Simulation summary

r²SCAN gives Mg$_{3}$VS$_{4}$ [Pm-3m] a mean atomic volume of 17.3 Å³ per atom.